Calculated properties

Ta14NbSn (Cmmm, orthorhombic) | r2SCAN meta-GGA | interband ε2 (0.5 eV): 109 | interband ε2 (0.75 eV): 53 | interband ε2 (1 eV): 40 | interband ε2 (1.25 eV): 28 | interband ε2 (1.5 eV): 22 | interband ε2 (2 eV): 15
TiVP (Pnma) | r2SCAN meta-GGA | interband ε2 (3 eV): 17 | interband ε2 (5 eV): 8.5
Ni5AlB2 (Immm) | r2SCAN meta-GGA | interband ε2 (3 eV): 11 | interband ε2 (5 eV): 9.3
AgGa4Al5 (C2/m) | r2SCAN meta-GGA | interband ε2 (3 eV): 7.5 | interband ε2 (5 eV): 1.4